Calculations on Nd2Mn3Sb4S12 in P-1 with r²SCAN yield an abs(ms) on Mn (SOC, no 4f moments) of 4.24 Bohr magnetons and a total spin magnetization (SOC included, 4f moments excluded) of 0.07 μB per formula unit.